DFT results

crystal	space group	method	formation energy [eV/atom]
NbKB2O6	Pmn21	r2SCAN	-2.69
Cu26Mg	Fm-3m	r2SCAN	0.00